When Ti5FeSb3 (titanium iron antimonide) (space group P63/mcm, No. 193) is calculated with r²SCAN+SOC, the magnetocrystalline anisotropy constant is 0.21 MJ/m³, the magnetic anisotropy energy (MAE) is 0.21 meV per magnetic atom and the spin part of the magnetisation is 0.10 T.